La3AuGa3Ge2 in P-62m
functional: r2SCAN
density of states at the Fermi energy: 0.49 per eV per atom

La₃YSn₁₂ in P4/mmm
functional: r2SCAN
density of states at the Fermi energy: 0.64 per eV per atom